## Co2HfMn (space group P4/mmm)
r2SCAN + spin-orbit coupling results
m_L(Co) with spins along the c direction: 0.044 μ_B
orbital moment per Co atom (M ∥ a): 0.048 μ_B

## AgMnY2 (space group P4/mmm)
r2SCAN + spin-orbit coupling results
m_L(Y) with spins along the c direction: -0.001 μ_B

## YFeGe2 (space group Pnma)
r2SCAN + spin-orbit coupling results
orbital moment μ_L of Fe for b-axis magnetisation: 0.073 μ_B
m_L(Fe) with spins along the c direction: 0.065 μ_B

## CrFO (space group P2_1/c)
r2SCAN + spin-orbit coupling results
orbital moment μ_L of Cr for b-axis magnetisation: -0.025 μ_B

## CrO6TaY (space group P-31c)
r2SCAN + spin-orbit coupling results
m_L(Cr) with spins along the c direction: -0.022 μ_B

## Si2VZr2 (space group P4/mbm)
r2SCAN + spin-orbit coupling results
m_L(V) with spins along the c direction: -0.025 μ_B
V orbital moment for magnetization along [1 −1 0]: -0.029 μ_B

## Al4Co2Mn (space group R-3m)
r2SCAN + spin-orbit coupling results
m_L(Co) with spins along the c direction: 0.012 μ_B
orbital moment per Co atom (M ∥ a): 0.014 μ_B

## Ca2Ir3MnSi4 (space group P-4m2)
r2SCAN + spin-orbit coupling results
orbital moment per Mn atom (M ∥ a): 0.039 μ_B

## CoIr2Si (space group Cmcm)
r2SCAN + spin-orbit coupling results
m_L(Co) with spins along the c direction: 0.086 μ_B

## HfFeB4 (space group Cmmm)
r2SCAN + spin-orbit coupling results
m_L(Fe) with spins along the c direction: 0.044 μ_B

## AlLa3S7Ti (space group P6_3)
r2SCAN + spin-orbit coupling results
m_L(La) with spins along the c direction: -0.005 μ_B
m_L(Ti) with spins along the c direction: -0.034 μ_B
μ_orb of La (spins ∥ [0.87 1 0]): -0.005 μ_B
μ_orb of Ti (spins ∥ [0.87 1 0]): -0.022 μ_B

## SrMnO3 (space group Pm-3m)
r2SCAN + spin-orbit coupling results
Mn orbital moment for magnetization along [111]: -0.018 μ_B
Mn orbital moment for magnetization along [1 −1 0]: -0.018 μ_B